1. MgMn$_{5}$O$_{8}$ (I$\bar{4}$m2), 600 K: r²SCAN+U phonon thermal conductivity in the a direction inside one 100 nm grain 6.0 W/mK, b-axis lattice thermal conductivity of a single 100 nm grain 6.0 W/mK, single-grain lattice thermal conductivity κ$_{l}$ (c axis, 100 nm grain) 2.9 W/mK
2. Cs$_{3}$Tb$_{3}$PuS$_{8}$ (R$\bar{3}$m): r²SCAN+rVV10 (remark: 4f levels left out) calculated bandgap 0.83 eV
3. K$_{4}$Nb$_{2}$S$_{11}$ (Pca2$_{1}$): r²SCAN+rVV10 energy separation between the two highest valence bands 0.00 eV
4. Hf5InPt4 (C2/m): HSE06 formation energy from the elements -0.87 eV atom⁻¹
5. TaRu$_{5}$ (Cmmm): r2SCAN minimum optical phonon frequency ω$_{min}$ at the Γ point (imaginary modes negative) 100.8 cm-1
6. HfNi2Pd (P4/mmm): r2SCAN shear modulus G 89.1 GPa, Young's modulus (Y) 232 GPa, Poisson's ratio 0.30, density ρ 12.2 g/cc, incompressibility K 197 GPa, A^U 0.26
7. LaAuZn$_{4}$ (Cmcm): r2SCAN interband part of Im ε(ω) at a photon energy of 0.5 eV 130, interband part of Im ε(ω) at a photon energy of 0.75 eV 70, interband part of Im ε(ω) at a photon energy of 1 eV 46, interband part of Im ε(ω) at a photon energy of 1.25 eV 42, interband part of Im ε(ω) at a photon energy of 1.5 eV 26, interband part of Im ε(ω) at a photon energy of 2 eV 13
8. Sc$_{3}$Fe$_{2}$Co$_{7}$ (R$\bar{3}$m): r²SCAN with spin–orbit coupling spin magnetisation 1.01 T